First-principles data

- tetragonal Cu<sub>2</sub>SbSe<sub>4</sub> [P-42m]: r2SCAN Cu 3d PDOS at E<sub>F</sub> (states/eV/Cu atom) 0.89, Sb 5s PDOS at E<sub>F</sub> (states/eV/Sb atom) 0.026, Sb 5p PDOS at E<sub>F</sub> (states/eV/Sb atom) 0.079, Se 4p PDOS at E<sub>F</sub> (states/eV/Se atom) 0.95
- trigonal Rb<sub>2</sub>GeF<sub>6</sub> [P-3m1], at 300 K: r2SCAN cubic-to-harmonic force ratio in percent at classical thermal displacements 18, four-phonon scattering as a percentage of all scattering of heat-carrying phonons 32, percentage contribution of tunneling to thermal conductivity 16